DFT-LDA run on HgLi2S2Se2Si [Fmm2] finished: conventional cell volume = 676.9 Å³, number of atoms in the cell = 32, volume per atom = 21.15 Å³
BEEF-vdW run on HfNb2Mo intermetallic [Cmmm] finished: volume of the conventional unit cell = 148.0 Å³, number of atoms in the cell = 8